Simulation summary

r2SCAN meta-GGA gives Ba₅Bi₂O₁₁ (space group C2) a band gap pressure coefficient of 61.8 meV/GPa, a theoretical hydrostatic deformation potential of the gap (dE_g/dlnV) of -4.00 eV, a theoretical volume deformation potential of the minimum direct band gap of -4.00 eV and a hydrostatic bulk modulus of 64.7 GPa. r2SCAN+rVV10 predicts that C₉H₇NaO₇ (space group P-1) has a band gap pressure coefficient of -44.5 meV/GPa, a theoretical hydrostatic deformation potential of the gap (dE_g/dlnV) of 0.93 eV, a theoretical volume deformation potential of the minimum direct band gap of 0.70 eV and a hydrostatic bulk modulus of 20.9 GPa. r2SCAN+rVV10 predicts that Ba2InAsO (space group P21/m) has a band gap pressure coefficient of -7.8 meV/GPa, a theoretical hydrostatic deformation potential of the gap (dE_g/dlnV) of 0.35 eV, a theoretical volume deformation potential of the minimum direct band gap of 0.44 eV and a hydrostatic bulk modulus of 44.5 GPa. r2SCAN+rVV10 gives C₁₂H₈F₂N₂ (space group P2₁/c) a band gap pressure coefficient of -195 meV/GPa, a theoretical hydrostatic deformation potential of the gap (dE_g/dlnV) of 2.46 eV, a theoretical volume deformation potential of the minimum direct band gap of 0.68 eV and a hydrostatic bulk modulus of 12.6 GPa. r2SCAN meta-GGA predicts that Y3BeCrS7 (space group P63) has a band gap pressure coefficient of -50.1 meV/GPa, a theoretical hydrostatic deformation potential of the gap (dE_g/dlnV) of 2.92 eV, a theoretical volume deformation potential of the minimum direct band gap of 3.00 eV, a volume dependence of the magnetic moment, ∂ln m/∂ln V of 0.19 and a hydrostatic bulk modulus of 58.2 GPa. r2SCAN meta-GGA predicts that CaZn2WN4 (space group Pmn21) has a band gap pressure coefficient of 17.2 meV/GPa, a theoretical hydrostatic deformation potential of the gap (dE_g/dlnV) of -2.20 eV, a theoretical volume deformation potential of the minimum direct band gap of -0.76 eV and a hydrostatic bulk modulus of 128 GPa. r2SCAN+U predicts that SnCoTeO₆ (space group P-31c) has a band gap pressure coefficient of 3.0 meV/GPa, a theoretical hydrostatic deformation potential of the gap (dE_g/dlnV) of -0.39 eV, a theoretical volume deformation potential of the minimum direct band gap of 0.48 eV, a volume dependence of the magnetic moment, ∂ln m/∂ln V of 0.01 and a hydrostatic bulk modulus of 130 GPa. r2SCAN+U predicts that Ni2FeGeO6 (space group P1) has a band gap pressure coefficient of 1.1 meV/GPa, a theoretical hydrostatic deformation potential of the gap (dE_g/dlnV) of -0.23 eV, a theoretical volume deformation potential of the minimum direct band gap of -0.39 eV, a volume dependence of the magnetic moment, ∂ln m/∂ln V of 0.22 and a hydrostatic bulk modulus of 213 GPa. r2SCAN meta-GGA gives MgCuO₂ (space group I4₁/amd) a band gap pressure coefficient of -15.5 meV/GPa, a theoretical hydrostatic deformation potential of the gap (dE_g/dlnV) of 2.01 eV, a theoretical volume deformation potential of the minimum direct band gap of 2.23 eV, a volume dependence of the magnetic moment, ∂ln m/∂ln V of 0.23 and a hydrostatic bulk modulus of 130 GPa. r2SCAN meta-GGA predicts that HfCaGeO₅ (space group C2/c) has a band gap pressure coefficient of 33.3 meV/GPa, a theoretical hydrostatic deformation potential of the gap (dE_g/dlnV) of -3.39 eV, a theoretical volume deformation potential of the minimum direct band gap of -3.39 eV and a hydrostatic bulk modulus of 102 GPa. r2SCAN meta-GGA gives Mn₂Sr₅N₆ (space group C2/c) a band gap pressure coefficient of -31.7 meV/GPa, a theoretical hydrostatic deformation potential of the gap (dE_g/dlnV) of 2.52 eV, a theoretical volume deformation potential of the minimum direct band gap of 2.19 eV, a volume dependence of the magnetic moment, ∂ln m/∂ln V of 0.84 and a hydrostatic bulk modulus of 79.5 GPa. r2SCAN+rVV10 predicts that VTaCu₆Te₈ (space group P-4m2) has a band gap pressure coefficient of -10.1 meV/GPa, a theoretical hydrostatic deformation potential of the gap (dE_g/dlnV) of 0.38 eV and a hydrostatic bulk modulus of 37.7 GPa. r2SCAN+U gives Sn₂CrSrF₈ (space group Pmmm) a band gap pressure coefficient of -27.0 meV/GPa, a theoretical hydrostatic deformation potential of the gap (dE_g/dlnV) of 1.70 eV, a theoretical volume deformation potential of the minimum direct band gap of 1.60 eV, a volume dependence of the magnetic moment, ∂ln m/∂ln V of 0.06 and a hydrostatic bulk modulus of 62.9 GPa. r2SCAN+U+rVV10 predicts that Fe₂Tl₂Cl₇ (space group Cm) has a band gap pressure coefficient of -136 meV/GPa, a theoretical hydrostatic deformation potential of the gap (dE_g/dlnV) of 1.01 eV, a theoretical volume deformation potential of the minimum direct band gap of 0.28 eV, a volume dependence of the magnetic moment, ∂ln m/∂ln V of 0.03 and a hydrostatic bulk modulus of 7.4 GPa. r2SCAN+U predicts that HfCrSr₂O₆ (space group I4/m) has a band gap pressure coefficient of 2.7 meV/GPa, a theoretical hydrostatic deformation potential of the gap (dE_g/dlnV) of -0.48 eV, a theoretical volume deformation potential of the minimum direct band gap of -0.48 eV, a volume dependence of the magnetic moment, ∂ln m/∂ln V of 0.45 and a hydrostatic bulk modulus of 177 GPa. r2SCAN meta-GGA gives RuAlBa₂O₆ (space group Fm-3m) a band gap pressure coefficient of -9.0 meV/GPa, a theoretical hydrostatic deformation potential of the gap (dE_g/dlnV) of 1.57 eV, a theoretical volume deformation potential of the minimum direct band gap of 1.35 eV, a volume dependence of the magnetic moment, ∂ln m/∂ln V of 0.19 and a hydrostatic bulk modulus of 175 GPa. r2SCAN+rVV10 predicts that C₈H₇NO₄S (space group P-1) has a band gap pressure coefficient of -114 meV/GPa, a theoretical hydrostatic deformation potential of the gap (dE_g/dlnV) of 1.51 eV, a theoretical volume deformation potential of the minimum direct band gap of 1.39 eV and a hydrostatic bulk modulus of 13.3 GPa. r2SCAN meta-GGA gives TlNaS₂ (space group R-3m) a band gap pressure coefficient of -0.8 meV/GPa, a theoretical hydrostatic deformation potential of the gap (dE_g/dlnV) of 0.04 eV, a theoretical volume deformation potential of the minimum direct band gap of -0.48 eV and a hydrostatic bulk modulus of 45.1 GPa. r2SCAN meta-GGA predicts that double perovskite NbInBa₂O₆ has a band gap pressure coefficient of 22.5 meV/GPa, a theoretical hydrostatic deformation potential of the gap (dE_g/dlnV) of -3.52 eV, a theoretical volume deformation potential of the minimum direct band gap of -3.57 eV and a hydrostatic bulk modulus of 157 GPa. r2SCAN meta-GGA predicts that double perovskite Ca₂NaIO₆ has a band gap pressure coefficient of 66.6 meV/GPa, a theoretical hydrostatic deformation potential of the gap (dE_g/dlnV) of -5.85 eV, a theoretical volume deformation potential of the minimum direct band gap of -6.18 eV and a hydrostatic bulk modulus of 87.8 GPa. r2SCAN+rVV10 predicts that In₂FeSe₄ (space group I-42m) has a band gap pressure coefficient of 45.0 meV/GPa, a theoretical hydrostatic deformation potential of the gap (dE_g/dlnV) of -1.60 eV, a theoretical volume deformation potential of the minimum direct band gap of -1.84 eV, a volume dependence of the magnetic moment, ∂ln m/∂ln V of 0.06 and a hydrostatic bulk modulus of 35.4 GPa. r2SCAN+U predicts that FeB₂O₄ (space group P-1) has a band gap pressure coefficient of -11.3 meV/GPa, a theoretical hydrostatic deformation potential of the gap (dE_g/dlnV) of 1.89 eV, a theoretical volume deformation potential of the minimum direct band gap of 2.42 eV, a volume dependence of the magnetic moment, ∂ln m/∂ln V of 0.05 and a hydrostatic bulk modulus of 167 GPa. r2SCAN meta-GGA predicts that VNa₅O₅ (space group Pbcm) has a band gap pressure coefficient of -19.5 meV/GPa, a theoretical hydrostatic deformation potential of the gap (dE_g/dlnV) of 0.99 eV, a theoretical volume deformation potential of the minimum direct band gap of 0.93 eV and a hydrostatic bulk modulus of 50.7 GPa. r2SCAN+rVV10 predicts that SnK₃Se₃ (space group P2₁/c) has a band gap pressure coefficient of 60.4 meV/GPa, a theoretical hydrostatic deformation potential of the gap (dE_g/dlnV) of -1.22 eV, a theoretical volume deformation potential of the minimum direct band gap of -1.30 eV and a hydrostatic bulk modulus of 20.3 GPa.